formula  symmetry  theory  result
cubic Tl₂WCl₆  Fm-3m  DFT (PBEsol)  volume of the unit cell (Z = 4) 902.4 Å³
monoclinic NaCo₂S₄  P2/m  r2SCAN meta-GGA  cell volume 126.0 Å³; number of atoms in the cell 7
orthorhombic CsYMnTe₃  Cmcm  r2SCAN+rVV10  unit-cell volume 866.6 Å³; number of atoms in the cell 24
cubic In₄AsP₃  P-43m  r2SCAN+rVV10  unit cell volume 209.0 Å³; number of formula units Z 1
rhombohedral strontium nitride iodide (Sr₂NI)  R-3m  HSE06 hybrid DFT  conventional cell volume (hexagonal axes, 12 atoms) 323.1 Å³
cubic trisilicon tetranitride  -  DFT (PBEsol)  unit-cell volume 464.7 Å³; number of formula units Z 8
orthorhombic CdGePBi  I2₁2₁2₁  DFT-LDA  unit-cell volume 425.5 Å³; number of formula units Z 4
Ca2WTeO8  I-4  DFT (PBEsol)  unit cell volume (Z = 2) 307.8 Å³
orthorhombic ordered LaPSe₀.₅S₀.₅  Pnma  r2SCAN meta-GGA  volume of the unit cell 582.6 Å³; number of atoms in the cell 24; volume per atom 24.28 Å³
tetragonal Sr₄TeSe₃  P4/mmm  DFT (PBEsol)  volume of the unit cell 251.7 Å³; number of formula units Z 1
tetragonal Pu₅Pb₃  I4/mcm  r2SCAN meta-GGA  volume of the unit cell 941.4 Å³; number of atoms in the cell 32
tetragonal HfNbCu₂Si₄  P4mm  r2SCAN+SOC  cell volume 115.9 Å³; number of formula units Z 1; volume per atom 14.49 Å³
trigonal In₄Al₂P₃Sb₃  P3m1  r2SCAN meta-GGA  cell volume 341.5 Å³; number of formula units Z 1
Pt2GaGe  P21/m  r2SCAN meta-GGA  cell volume V 129.5 Å³; number of atoms in the cell 8
hexagonal ZrAuPb  P-6m2  DFT (PBEsol)  cell volume V 127.8 Å³; number of formula units Z 2
ScPt2Pb  Fm-3m  r2SCAN meta-GGA  cell volume V 299.7 Å³; number of atoms in the cell 16; volume per atom 18.73 Å³